Ag2CaGeSi (space group #107) was studied in r2SCAN meta-GGA, where its elastic stiffness C11 equals 132 GPa, its elastic stiffness C12 equals 36.4 GPa, its elastic stiffness C13 equals 59.2 GPa, its elastic stiffness C33 equals 141 GPa, its elastic stiffness C44 equals 41.8 GPa and its elastic stiffness C66 equals 29.3 GPa.
Au2SiS3 (space group #9) was studied in r²SCAN+rVV10, where its calculated minimum vertical gap between the valence and conduction bands equals 2.22 eV.
IrNi2ZnO6 (space group #146) was studied in HSE06 hybrid DFT, where its largest absolute integrated magnetization in any Ni atomic sphere equals 1.63 μB, its largest absolute integrated magnetization in any Ir atomic sphere equals 1.10 μB and its largest absolute integrated magnetization in any O atomic sphere equals 0.19 μB.
Within r²SCAN+rVV10, RuTlKBr6 (space group #163) is found to have a ΔHf of -0.8 eV/atom.
stannite-type SnCu2MgS4 was studied in HSE06 hybrid DFT (remark: doubtful: it includes the strain energy of another functional's geometry), where its ΔHf equals -0.7 eV/atom.
Rb2NbSBr5 (space group I4mm) was studied in r²SCAN+rVV10, where its average QTAIM charge of Rb equals 0.87 e, its average QTAIM charge of Nb equals 2.09 e, its average QTAIM charge of S equals -0.75 e and its average QTAIM charge of Br equals -0.61 e.
Within HSE06 hybrid DFT, ZrYF6 (space group #225) (using the ScZrF6 cell parameters) is found to have a lowest zone-center optical phonon frequency (negative if imaginary) of -445.8 cm^-1.
Within r²SCAN with HSE06 band edges, interstitial V in columbite-type MgV2O6 (space group Pbcn) (remark: further charges may be stable) is found to have a transition level ε(+4/+5) measured from the VBM of 2.05 eV, a transition level ε(+4/+5) measured down from the CBM of 1.51 eV, a transition level ε(+2/+4) measured from the VBM of 2.40 eV, a transition level ε(+2/+4) measured down from the CBM of 1.16 eV, a transition level ε(+1/+2) measured from the VBM of 2.52 eV and a transition level ε(+1/+2) measured down from the CBM of 1.04 eV.
ruthenium oxide (space group #87) was studied in r2SCAN meta-GGA, where its maximum local moment m_max equals 0.80 μB, its magnetization equals 0.00 T, its Fermi-level spin polarization magnitude equals 0.00 % and its energy advantage of parallel spin alignment over the best alternative arrangement equals -59 meV per magnetic atom.
Within HISS, Ti4IrAg (space group P4/mmm) is found to have a lowest zone-center optical phonon frequency (negative if imaginary) of 88.67 cm^-1.
The Al vacancy next to the As vacancy in aluminium arsenide was studied in HSE06 hybrid DFT (remark: shallow levels aren't counted), where its max. stable charge state equals 2 e and its lowest charge at which the defect is stable equals -2 e.
Within MACE-MPA-0 (machine-learned potential), Zr3N (space group #167) is found to have a ΔHf of -0.9 eV/atom.
Within r²SCAN+rVV10, I4/mmm Pt2Si(112) on Fm-3m SrO(100) (remark: this method failed a lab check: work of separation) is found to have a work of separation W_sep of 0.94 J m⁻².
Within r²SCAN+rVV10, Ga2Se2S (space group #8) is found to have a ΔHf of -0.7 eV/atom.
Within r²SCAN+rVV10, C10H9N3 (space group #2) is found to have an electron effective mass me* at 9° from a of 2.9 m_e, an electron effective mass me* at 9° from the (001) normal of 7.1 m_e and an electron effective mass m* parallel to the reciprocal axis b* of 10 m_e.
Interstitial O in y-YDS was studied in HSE06 hybrid DFT, where its transition level ε(+1/+2) measured from the VBM equals 0.32 eV, its transition level ε(+1/+2) measured down from the CBM equals 6.75 eV, its transition level ε(0/+1) measured from the VBM equals 0.97 eV, its transition level ε(0/+1) measured down from the CBM equals 6.10 eV, its transition level ε(-2/0) measured from the VBM equals 2.35 eV and its transition level ε(-2/0) measured down from the CBM equals 4.72 eV.
FeIr2Rh (space group I-4m2) (at 4 GPa) was studied in HSE06 hybrid DFT, where its mean atomic volume equals 13 Å³ per atom.
GdFrS4 (space group #125) was studied in r²SCAN+rVV10, where its Vzz(S) equals 25.7 ×10²¹ V/m², its ηQ(S) equals 0.05, its S NQCC (absolute value) equals 43.1 MHz and its highest nuclear quadrupole resonance frequency of sulfur equals 21.5 MHz.
Fr2P3 (space group #69) was studied in r²SCAN+rVV10, where its mean atomic volume equals 37 Å³ per atom.
Zn17HfY (space group #160) was studied in r2SCAN meta-GGA, where its bare intraband plasma frequency ħω_p equals 4.09 eV, its smallest eigenvalue of the unscreened plasma frequency tensor equals 4.02 eV, its energy of the lowest-lying plasmon equals 12.88 eV, its total solar absorptance of an opaque surface equals 37 %, its light transmittance τv of a 10 nm layer equals 14 % and its width of the photon-energy range with hyperbolic dispersion equals 0.00 eV.
Within r²SCANh, Ca3Co2O7 (space group Cmc21) is found to have a mean atomic volume of 11 Å³ per atom.
Pt4BaB4 (space group #87) was studied in r2SCAN meta-GGA, where its B NQCC (absolute value) equals 1.01 MHz and its highest nuclear quadrupole resonance frequency of boron equals 0.579 MHz.
Within r²SCAN + SOC, TaAlS4 (space group #10) (remark: The undoped crystal's own electrons and holes change the coefficient by 10 μV/K or more up to 10¹⁸ per cm³ at 300 K, up to 10²⁰ at 600 K and up to 10²⁰ at 900 K, and the second set's often at heavier doping and lower temperature too. Those values, of which some even have their sign reversed, hang on the gap, and on giving electrons and holes the same relaxation time. r2SCAN usually makes a gap too narrow. HSE06 gives these bands a gap of 0.55 eV) is found to have an intrinsic S at T = 300 K (DOS scattering model) of -190 uV/K, an intrinsic S at T = 600 K (DOS scattering model) of -148 uV/K and an intrinsic S at T = 900 K (DOS scattering model) of -139 uV/K.
CrSc2C3 (space group #55) was studied in r2SCAN meta-GGA, where its bare intraband plasma frequency ħω_p equals 2.71 eV, its smallest eigenvalue of the unscreened plasma frequency tensor equals 1.78 eV, its energy of the lowest-lying plasmon equals 14.94 eV, its total solar absorptance of an opaque surface equals 52 %, its light transmittance τv of a 10 nm layer equals 39 % and its width of the photon-energy range with hyperbolic dispersion equals 0.00 eV.